First-principles data

Hf2O8SiZr in No. 6 by DFT-PBEsol → cell volume V 221.2 Å³, number of atoms in the cell 12
Cu6NiSn2 in No. 156 by DFT-r2SCAN → volume of the unit cell 121.2 Å³, number of atoms in the cell 9
Cu3PdPt2 in No. 123 by EAM (force field) → unit cell volume 77.75 Å³, number of formula units Z 1
Fe5Co in P-1 by DFT-PBEsol (remark: doubtful: it relaxed to a cell whose proportions differ from the given one's by over 8%) → unit cell volume 65.96 Å³, number of atoms in the cell 6